We ran HSE06+SOC on holes in BaNb$_{2}$O$_{6}$ (space group Pbam, orthorhombic) and found that its thermopower S with 1e+18 carriers/cm³ at 600 K is 759 uV/K, its thermopower S with 1e+19 carriers/cm³ at 600 K is 561 uV/K, its thermopower S with 1e+20 carriers/cm³ at 600 K is 364 uV/K and its thermopower S with 1e+21 carriers/cm³ at 600 K is 174 uV/K.
When Ca2MgNi9 (space group R-3m) is calculated with r2SCAN meta-GGA, the main component V$_{zz}$ of the EFG tensor at Ca is -0.11 ×10²¹ V/m², the EFG asymmetry parameter η at the Ca site is 0.00, the absolute value of the nuclear quadrupole coupling constant of calcium is 0.104 MHz, the highest Ca NQR frequency is 0.022 MHz, the main component V$_{zz}$ of the EFG tensor at Mg is 1.32 ×10²¹ V/m² and the EFG asymmetry parameter η at the Mg site is 0.00.
When B$_{12}$Hf (space group Fm-3m, cubic) (temperature: 600 K) is calculated with r2SCAN meta-GGA (remark: metallic, and in good metals electrons carry most of the heat; by r2SCAN, their part is 25 W/(m K) at 300 K; the lattice part leaves out scattering by electrons, so may be too high), the phonon thermal conductivity (κ$_{ph}$) is 5.7 W/(m K), the isotope-pure lattice thermal conductivity (LTC) is 5.9 W/(m K), the lattice thermal conductivity at a grain size of 100 nm is 5.5 W/(m K), the lattice thermal diffusivity α$_{L}$ is 1.3 mm²/s, the isochoric volumetric heat capacity is 4.34 MJ/(m³ K) and the heat-capacity-weighted anharmonic linewidth-to-frequency ratio in percent is 6.2.
When BaLi$_{2}$MnO$_{8}$V$_{2}$ (space group P-3, trigonal) (temperature: 600 K) is calculated with r2SCAN+U, the grain-interior phonon thermal conductivity parallel to a at 100 nm grain size is 1.6 W/(m K), the intragrain lattice thermal conductivity along b for a grain size of 100 nm is 1.6 W/(m K) and the κ$_{L}$ along c in a single 100 nm grain is 1.4 W/(m K).
We ran HSE06 hybrid DFT on LiNbO3-type MgTiO3 (space group R3c) (+2% biaxial strain in the (10-10) plane, other dimensions held) and found that its calculated min. direct gap is 5.318 eV, its strain energy E$_{s}$ is 9.159 meV per atom and its mean in-plane stress σ$_{∥}$ (positive = tensile) is 7.447 GPa. Experimentally, unstrained MgTiO3 (R-3) has a band gap of 3.7 eV (298 K).
We ran r2SCAN+SOC on holes in BiCa$_{2}$MgN (space group P4/mmm, tetragonal) (remark: The undoped crystal's own electrons and holes change the coefficient by 10 μV/K or more up to 10²⁰ per cm³ at 300 K, up to 10²⁰ at 600 K and up to 10²⁰ at 900 K, and the second set's often at heavier doping and lower temperature too. Those values hang on the overlap, and on giving electrons and holes the same relaxation time. r2SCAN can close a real gap. HSE06 gives these bands no gap) and found that its thermopower S with 1e+18 carriers/cm³ at 900 K is 2 uV/K, its thermopower S with 1e+19 carriers/cm³ at 900 K is 11 uV/K, its thermopower S with 1e+20 carriers/cm³ at 900 K is 66 uV/K and its thermopower S with 1e+21 carriers/cm³ at 900 K is 54 uV/K.
When AlCsP$_{2}$Zn (space group C2/m, monoclinic) is calculated with r2SCAN meta-GGA (remark: doubtful), the m$_{h}$* (harmonic average over directions) is 0.912 m0.
We ran r2SCAN+rVV10 on BiLa$_{4}$N$_{2}$Sb$_{2}$ (space group C2/m, monoclinic) and found that its Fermi-level density of states is 0.18 per eV per atom.
We ran r2SCAN meta-GGA on AsScY (space group I4/mmm, tetragonal) and found that its 4d-projected electron count per Y site in the occupied bands is 2.1, its centre of gravity of the occupied Y 4d states with respect to the Fermi energy is -2.23 eV, its 3d-projected electron count per Sc site in the occupied bands is 2.0, its centre of gravity of the occupied Sc 3d states with respect to the Fermi energy is -1.52 eV, its 4s-projected electron count per As site in the occupied bands is 1.5 and its centre of gravity of the occupied As 4s states with respect to the Fermi energy is -11.55 eV.
When As$_{2}$Li$_{2}$PbSr (space group P-3m1, trigonal) (using the Li$_{2}$SrPbSb$_{2}$ cell parameters) is calculated with HSE06 hybrid DFT, the calculated min. direct gap is 0.880 eV and the median energy of optical transitions is 2.547 eV.
We ran r2SCAN meta-GGA on SrY3Al8 (space group P3m1) and found that its L* (CIELAB colour) is 80, its a* is 1, its b* (CIELAB color) is 0.00 and its C* (CIELAB color) is 1.
We ran r2SCAN+U on AsCeO$_{3}$ (space group P2$_{1}$/c, monoclinic) and found that its formation energy relative to the convex hull is 6 meV per atom and its crystallographic density D$_{x}$ is 6.08 g/cm^3.
When $\mathrm{V_{Ga}}$ in Ga$_{7}$InO$_{12}$ (space group P-1, triclinic) (lattice site 2i, frac. coords [0.16, 0.67, 0.05]) is calculated with HSE06 hybrid DFT (remark: further charges may be stable), the (+2/+3) defect level above the top of the valence band is 1.08 eV, the (+2/+3) defect level below the bottom of the conduction band is 2.86 eV, the (0/+2) defect level above the top of the valence band is 1.48 eV, the (0/+2) defect level below the bottom of the conduction band is 2.46 eV, the (-3/0) defect level above the top of the valence band is 2.10 eV and the (-3/0) defect level below the bottom of the conduction band is 1.84 eV.
When YRe2 (space group P63/mmc) is calculated with r2SCAN meta-GGA, the avg. Bader charge (Y) is 1.62 e and the avg. Bader charge (Re) is -0.81 e.
When CuLaZn$_{4}$ (space group P-6m2, hexagonal) is calculated with r2SCAN meta-GGA, the main component V$_{zz}$ of the EFG tensor at La is 0.78 ×10²¹ V/m², the EFG asymmetry parameter η at the La site is 0.00, the absolute value of the nuclear quadrupole coupling constant of lanthanum is 3.91 MHz, the highest La NQR frequency is 0.837 MHz, the main component V$_{zz}$ of the EFG tensor at Cu is -2.76 ×10²¹ V/m² and the EFG asymmetry parameter η at the Cu site is 0.00.
We ran AM05 on HfTi2C3 (space group I4/mmm) and found that its DOS within ~0.4 eV of E$_{F}$ is 0.158 states/eV per atom.
When Sr2Ag4GaAl3 (space group P-4m2) is calculated with r2SCAN meta-GGA, the unscreened intraband plasma energy is 5.41 eV, the lowest of the three principal unscreened plasma energies is 4.36 eV, the lowest plasmon energy is 9.95 eV, the plasmonic FOM (−Re ε/Im ε) at 633 nm is 1.3, the fraction of incident sunlight absorbed by an opaque specimen is 25 % and the luminous transmittance of a 10 nm thick film is 36 %.
We ran r2SCAN meta-GGA on Zr4CoSi (space group P4/mcc) and found that its calculated bandgap energy is 0.0 eV.
We ran r2SCAN meta-GGA on rhombohedral Fe$_{17}$Y$_{2}$ and found that its formation energy is 0.0 eV/atom.
When K$_{3}$LiPu$_{2}$Se$_{6}$ (space group C2/m, monoclinic) is calculated with r2SCAN+rVV10, the total magnetic moment per atom is 0.7 Bohr magnetons per atom.
We ran r2SCAN+rVV10 on BaPtSr$_{3}$ (space group Cmc2$_{1}$, orthorhombic) and found that its elastic stiffness C44 is 6.8 GPa, its elastic stiffness C55 is 10.3 GPa and its elastic stiffness C66 is 5.7 GPa.
When the (001) surface of BiScS3 (space group P21/m) (ending in S over Bi) is calculated with r2SCAN+rVV10, the surface formation energy is 0.4 J/m².
We ran r2SCAN meta-GGA on GaGe$_{2}$LaPd (space group I-4m2, tetragonal) and found that its Ge 4p PDOS at E$_{F}$ (states/eV/Ge atom) is 0.17.
We ran r2SCAN meta-GGA on Ti8ZnBi2 (space group C2/m) and found that its shear modulus μ is 46.8 GPa, its elastic modulus (E) is 121 GPa, its transverse contraction ratio is 0.29, its crystallographic density D$_{x}$ is 7.04 g/cm^3, its bulk modulus is 97.2 GPa and its universal anisotropy factor A$_{U}$ is 1.8.